First-principles data

CsRuP2O7 (space group C2) by r²SCAN => total magnetic moment per atom 0.09 μB/atom
MnCuO2 (space group P-1, triclinic), -1% uniaxial strain along [100] by HSE06 => total magnetic moment per atom 0.00 μB/atom